Calculated properties

crystal & symmetry & method & result \\
\hline
Zn₂TaMoO₆ & P2₁/m & r2SCAN+U shifted to the HSE06 gap & calculated absorption onset energy minus bandgap 0.29 eV; direct-transition absorption onset at α = 10 × 10⁴ cm⁻¹ 3.07 eV; direct absorption coefficient at 589 nm 0.00 per μm; theoretical maximum power conversion efficiency of a 0.5 μm thick solar cell from direct absorption 6.1 % \\
K₂Y₂ZrSe₆ & C2/m & r2SCAN+rVV10 & energy above the convex hull 12 meV/atom; crystal binding energy relative to isolated atoms 4.89 eV atom⁻¹; density 4.17 g/cc \\
SrCaF₄ & R3̄m & r2SCAN meta-GGA & F 2p orbital occupancy per atom 5.8; mean energy of the filled fluorine 2p states measured from the valence band edge -1.11 eV \\
ScRh₂Ir & Cmmm & r2SCAN meta-GGA & calculated electronic band gap 0.00 eV \\